DFT results

| Crystal | Space group | Functional | Remark | Magnetic moment [μB/formula unit] |
|---|---|---|---|---|
| tetragonal CsCdNbTe$_{4}$ | I-4, #82 | DFT (r2SCAN) | - | 0.00 |
| CsRb2Hf3Ge3TaO16 | Cm | r2SCANh | - | 0.00 |
| orthorhombic Hf$_{3}$N$_{4}$ | Cmc2$_{1}$, #36 | DFT (PBE) | - | 0.00 |
| trigonal InScMn$_{2}$O$_{6}$ | P-3m1, #164 | LAK | another spin order may be lower | 8.0 |
| triclinic HfTa$_{5}$O$_{8}$(PO$_{4}$)$_{2}$(P$_{2}$O$_{7}$)F$_{3}$ | P-1, #2 | r2SCAN+rVV10 | - | 0.00 |
| orthorhombic Al$_{2}$N$_{3}$H$_{3}$ | Cmc2$_{1}$, #36 | DFT (r2SCAN) | - | 0.00 |
| Fe3CoNi2 | C2/m | DFT (PBE) | another spin order may be lower | 10.55 |
| tetragonal SrNdAlO$_{4}$ | I4mm, #107 | hybrid DFT (HSE06) | 4f moments left out | 0.00 |
| monoclinic In$_{3}$SbSe$_{6}$ | C2/m, #12 | r2SCAN+rVV10 | - | 0.00 |
| SrSnNbN3 | P21/c | r2SCAN+rVV10 | - | 0.00 |
| Hf2MoO6 | P-1 | r2SCAN+rVV10 | - | 0.00 |
| cubic NbCo$_{4}$Ni | F-43m, #216 | DFT (r2SCAN) | - | 6.25 |